Calculated properties

## YPt4Au (#216)
r2SCAN results
elastic constant (C11): 275 GPa
elastic constant (C12): 152 GPa
elastic constant (C44): 90.5 GPa